r2SCAN+rVV10 run on hexagonal cadmium(II) telluride finished: donor level depth E_C − E_D (hydrogenic model) = 13.0 meV, donor Bohr radius = 54.7 Å, static relative permittivity ε_r screening a point charge = 10.1